Simulation summary

According to r2SCAN+rVV10, CaYAgTe3 [Pnma] has a C_V at 50 K of 73.8 J/(mol K), a C_V at 100 K of 120.6 J/(mol K), a C_V at 200 K of 141.0 J/(mol K), a C_V at 298 K of 145.8 J/(mol K), a C_V at 600 K of 148.8 J/(mol K) and a C_V at 1000 K of 149.4 J/(mol K).